IrLa$_{2}$ in P$\bar{3}$m1, No. 164 | r²SCAN+rVV10 | reflectivity (450 nm) 34 % | reflectivity (550 nm) 37 % | reflectivity (633 nm) 54 % | reflectivity (650 nm) 57 %
Bi$_{4}$MgBa$_{2}$Li$_{3}$ in P$\bar{4}$m2, No. 115 | r²SCAN+rVV10 | D(E$_{F}$) with spin-orbit interaction 0.09 per eV per atom
Rb4AuICl2 in P2/m | r2SCAN | conduction band edge slope dE_c/dT at 300 K with fixed lattice parameters -0.44 meV/K | zero-point renormalization of the conduction band minimum at fixed lattice parameters -76 meV | phonon-induced CBM shift at T = 300 K in a fixed cell -176 meV
Al$_{3}$Ag in Pm$\bar{3}$m, No. 221 | r2SCAN | average volume per atom 16.5 Å3/atom
Ag$_{6}$TeS$_{2}$ in C2/m, No. 12 | r²SCAN+rVV10 | interband ε$_{2}$ at 0.5 eV 1.2 | interband ε$_{2}$ at 0.75 eV 0.88 | interband ε$_{2}$ at 1 eV 0.71 | interband ε$_{2}$ at 1.25 eV 4.6 | interband ε$_{2}$ at 1.5 eV 7.7 | interband ε$_{2}$ at 2 eV 8.2
GaPdLa$_{2}$ in Pmmn, No. 59 | r2SCAN | incompressibility 58 GPa
ordered In$_{0.5}$Al$_{0.5}$P$_{0.5}$Sb$_{0.5}$ in P222$_{1}$, No. 17, at the lattice parameters of InAlAsSb | PBEsol | lowest zone-centre optic mode frequency (negative when imaginary) 51.46 cm-1
CeBa$_{2}$GeO$_{6}$ in Fm$\bar{3}$m, No. 225 | r2SCAN | formation energy from the elements -2.95 eV/atom
Bi$_{2}$Mg$_{5}$Se$_{2}$ in I$\bar{4}$2d, No. 122 | r²SCAN+rVV10 | modulus of elasticity in shear 17 GPa | Young's modulus 46 GPa
In$_{3}$K$_{2}$ in I4/mmm, No. 139 | r2SCAN | average Bader volume of K 26.2 Å3 | average Bader volume of In 42.2 Å3
eta2-AlCu, dilute Co solute | r2SCAN (remark: it replaces Cu) | solution energy referenced to the solute chemical potential at saturation 0.20 eV | relaxation volume ΔV$_{rel}$ -2.6 Å³ per solute atom
stannite HgCu$_{2}$SiTe$_{4}$ in I$\bar{4}$2m, No. 121, vacancy on the copper sublattice, at the defect's most favorable μ limit | r²SCAN+rVV10 with HSE06 band edges | ΔE$_{f}$(q = 0) with the Fermi energy at the VBM 0.43 eV | ΔE$_{f}$(q = -1) with the Fermi energy at the VBM 0.45 eV